Task: estimate the r2SCAN shifted to the HSE06 gap result for NaH2AsO4·H2O [P212121].
Answer: absorption threshold for vertical transitions at α = 1 μm⁻¹ 6.51 eV, computed energy difference ΔE (absorption onset minus band gap) 0.37 eV, absorption threshold for vertical transitions at α = 10 μm⁻¹ 7.01 eV, 589 nm absorption coefficient due to k-conserving transitions 0.00 per μm and ideal solar cell efficiency for a 0.5 μm thick absorber with direct absorption only 0.0 %

Q: What does HSE06 give for an oxygen-site vacancy (V$_{O}$) in amorphous NbO (atomic ratio Nb:O = 28.6:71.4) (average over sites) (remark: this method failed its lab check; a learned potential made the glass)?
A: The E(2+/+) - E$_{VBM}$ is 3.83 eV and the E$_{CBM}$ - E(2+/+) is 0.48 eV.

Task: estimate the PBEsol result for Cs$_3$KAu$_2$P$_2$ [Pm, no. 6].
Answer: bulk modulus B$_0$ 20 GPa

Task: estimate the r2SCAN result for Ba2La3Si3O12F [P63/m].
Answer: root mean square atomic displacement (O, ∥ c, 298 K) 0.093 Å, 298 K rms displacement ⟨u_⊥c²⟩^(1/2) of oxygen atoms 0.097 Å, root mean square atomic displacement (F, ∥ c, 298 K) 0.183 Å and 298 K rms displacement ⟨u_⊥c²⟩^(1/2) of fluorine atoms 0.095 Å

Q: What does PBEsol give for W$_2$Si$_3$C$_5$ [Imm2, no. 44]?
A: The volume per atom is 11.4 Å³ per atom.

Task: estimate the r2SCAN result for CsNbV$_2$O$_8$ [P2$_1$/m, no. 11].
Answer: average Bader volume of Cs 36.6 Å3, average Bader volume of Nb 8.9 Å3, average Bader volume of V 7.8 Å3 and average Bader volume of O 17.4 Å3

Q: What does r2SCAN give for YRuIrGe2 [I-4m2]?
A: The average Bader charge of Y is 1.80 e, the average Bader charge of Ru is -0.57 e, the average Bader charge of Ir is -1.13 e and the average Bader charge of Ge is -0.05 e.

Task: estimate the BEEF-vdW result for palmierite-type Sr$_3$(PO$_4$)$_2$.
Answer: c$_{33}$ 155 GPa, c$_{44}$ 34.0 GPa and c$_{66}$ 36.9 GPa